{"compound": "Al3In4N2Sb5", "space_group": "R3m, rhombohedral", "method": "vdW-DF-cx", "density of states within about 0.4 eV of the Fermi energy [states/eV per atom]": 0.212}
{"compound": "La2IrPt3Ga4", "space_group": "P-4m2", "method": "DFT (r2SCAN)", "5d orbital population per La atom (occupied states)": 2.0, "La 5d-band center vs. E_F (occupied states) [eV]": -2.87, "4f orbital population per La atom (occupied states)": 0.2, "La 4f-band center vs. E_F (occupied states) [eV]": -2.04, "5d orbital population per Ir atom (occupied states)": 8.0, "Ir 5d-band center vs. E_F (occupied states) [eV]": -2.70}